Computed values

## CrBr2Cl (C2/m)
HSE06 results
highest Cr on-site moment magnitude within atom-centered spheres: 2.82 μB

## Ag3Na2F8 (P-1)
HSE06 results
highest Ag on-site moment magnitude within atom-centered spheres: 0.62 μB
highest F on-site moment magnitude within atom-centered spheres: 0.13 μB